Calculated properties

TiW (space group P4/mmm) by LDA (VWN) (remark: doubtful) -> net moment m per formula unit 0.00 Bohr magnetons
CuCoCl3 (space group Cmc21) by HSE06+D3(BJ) (remark: another spin order may be lower) -> net moment m per formula unit 3.0 Bohr magnetons
Y11TaF36 (space group C2) by r²SCAN (remark: the magnetic order is undecided) -> net moment m per formula unit 2.00 Bohr magnetons
In5BiSe (space group P1) by r²SCAN+rVV10 -> net moment m per formula unit 0.00 Bohr magnetons
Cs2TlMnF6 (space group R-3m) by PBE+U (remark: another spin order may be lower) -> net moment m per formula unit 4.0 Bohr magnetons
Y2CdS4 thiospinel by r²SCAN -> net moment m per formula unit 0.00 Bohr magnetons
Co5Pd2 (space group C2/m) by MGGAC (remark: another spin order may be lower) -> net moment m per formula unit 10.00 Bohr magnetons
PbOs2O6 (space group Amm2) by r²SCAN -> net moment m per formula unit 0.00 Bohr magnetons